Simulation summary

formula & symmetry & functional & E_f [eV/atom] \\
\hline
cubic BaTiIrGa & F-43m & SCAN & 0.12 \\